{"compound": "trigonal zirconium tungstate", "space_group": "P-3m1", "method": "PET-OMat-S+D3(BJ) (machine-learned potential)", "volume of the conventional unit cell [Å³]": 189.1, "number of atoms in the cell": 11, "volume per atom [Å³]": 17.19}